r2SCAN meta-GGA predicts that As on Ga's site next to Si on Ga's site in zinc-blende GaAs (F-43m) (remark: the host may rearrange around As_Ga–Si_Ga(-1); at or just beyond a band edge in HSE06) has a (1+/1-) defect level above the top of the valence band of 1.15 eV.
WC predicts that HfRu2B2 (I4/mmm) (at 4 GPa) has a theoretical band gap of 0.00 eV.